Calculated properties

Task: estimate the WC result for TiP-type zirconium monoarsenide.
Answer: unit cell volume 160.7 Å³ and number of atoms in the cell 8

Task: estimate the HISS result for tetragonal Ga6LaSi (#123).
Answer: unit cell volume (Z = 1) 157.0 Å³

Q: What does r2SCAN give for monoclinic CaCuSbTe3 (#11)?
A: The unit cell volume (Z = 2) is 355.5 Å³.

Task: estimate the vdW-DF-cx result for rhombohedral potassium trichloride (KCl3) (#166).
Answer: unit cell volume (hexagonal axes, 12 atoms) 456.0 Å³